First-principles data

cubic Laves phase Pd2Sr (space group Fd-3m) by r²SCAN, quasi-harmonic to first order → mean linear thermal expansion at 300 K by r2SCAN 14.06 10⁻⁶/K, mean linear thermal expansion from 300 to 1000 K by r2SCAN 14.4 10⁻⁶/K, mean Grüneisen parameter at 300 K by r2SCAN 1.88, thermal pressure coefficient at 300 K by r2SCAN 3.77 MPa/K
Eu3Ag2In9 (space group Immm) by r²SCAN, quasi-harmonic to first order → mean linear thermal expansion at 300 K by r2SCAN 21.3 10⁻⁶/K, mean Grüneisen parameter at 300 K by r2SCAN 1.95, thermal pressure coefficient at 300 K by r2SCAN 3.13 MPa/K